First-principles data

Crystal	Symmetry	Case	Method	Remark	Cleaving energy [J/m2]
Ni2Al2Se5	P-3m1, #164	2D slab, 1L	r2SCAN+rVV10	not the ground state; doubtful	0.3